With PET-OMat-S (machine-learned potential), we obtain for hcp Ag a unit cell volume (2 atoms) of 35.70 Å³.
With PET-OMat-S (machine-learned potential), we obtain for CsSrCl₃ (space group P1) (remark: doubtful) a volume of the conventional unit cell (Z = 1) of 187.9 Å³.
Calculations on Y₆As₃P₂S (space group C2/m) with r2SCAN meta-GGA yield a unit cell volume of 564.0 Å³ and a number of formula units Z of 2.
With PET-OMAD-S (machine-learned potential), we obtain for Al₃PAs₂ (space group Imm2) a volume of the conventional unit cell (Z = 2) of 264.3 Å³ and a volume per atom of 22.03 Å³.
With DFT (PBEsol), we obtain for 6H-Ba₃SrTa₂O₉ a unit cell volume of 489.2 Å³ and a number of formula units Z of 2.
Calculations on Zr₂AuC (space group P6₃/mmc) with HISS yield a unit cell volume of 135.1 Å³ and a number of formula units Z of 2.
With r2SCAN meta-GGA, we obtain for monticellite (CaMgSiO₄) a cell volume V of 338.8 Å³ and a number of formula units Z of 4.
Calculations on Sc₄CN (space group C2/m) with DFT (PBEsol) yield a unit cell volume of 195.3 Å³ and a number of formula units Z of 2.
Calculations on beta-quartz GeO₂ with DFT-LDA yield a cell volume (9 atoms) of 140.5 Å³.
With r2SCAN meta-GGA, we obtain for CrGe₅₃ (space group F4̄3m) a unit-cell volume (Z = 4) of 4942 Å³.
With SevenNet-0 (machine-learned potential), we obtain for SrCuF₄ (space group I4/mcm) a unit-cell volume (24 atoms) of 353.8 Å³ and a volume per atom of 14.74 Å³.
With DFT (PBE), we obtain for Zr₃Nb₃C₂N₄ (space group P4mm) a unit cell volume (12 atoms) of 139.7 Å³.
With HSE06 hybrid DFT, we obtain for Mg₄Cd₆Se₃STe₆ (space group C2) a unit cell volume (40 atoms) of 1265 Å³ and a volume per atom of 31.62 Å³.
With r2SCAN meta-GGA, we obtain for BaSrMgP₂ (space group Cmc2₁) a conventional cell volume (20 atoms) of 572.8 Å³.
Calculations on MgGaAlO₄ (space group P4₁22) with r2SCAN meta-GGA yield a volume of the unit cell (Z = 4) of 276.9 Å³.
Calculations on Ti₂Be₂CN₂ (space group R3̄m) with r2SCAN meta-GGA yield a volume of the unit cell (hexagonal axes, Z = 3) of 176.0 Å³ and a volume per atom of 8.380 Å³.
Calculations on Au₄Sn₃ (space group I4/mmm) with HSE06 hybrid DFT yield a volume of the unit cell (14 atoms) of 305.1 Å³.
Calculations on MgLaCu (space group P4/nmm) with HSE06 hybrid DFT yield a unit-cell volume of 147.3 Å³ and a number of formula units Z of 2.
With r2SCAN+D3(BJ), we obtain for TiSnS₄ (space group Cm) a conventional cell volume (12 atoms) of 255.6 Å³ and a volume per atom of 21.30 Å³.
With BEEF-vdW, we obtain for BeHg₃TeS₃ (space group Amm2) a unit cell volume (16 atoms) of 421.9 Å³.
With r2SCAN meta-GGA, we obtain for CaGeN₂ (space group I4̄2d) a cell volume (Z = 4) of 210.2 Å³.
With vdW-DF-cx, we obtain for TlGaTe₂ (space group I4/mcm) a unit cell volume of 484.0 Å³ and a number of formula units Z of 4.
Calculations on Fe₁₁O₁₂ (space group P1̄) with r2SCAN+U+rVV10 yield a volume of the unit cell of 235.3 Å³ and a number of formula units Z of 1.
With optB88-vdW, we obtain for Al₂TeS (space group P4/mmm) a volume of the unit cell of 88.22 Å³, a number of atoms in the cell of 4 and a volume per atom of 22.05 Å³.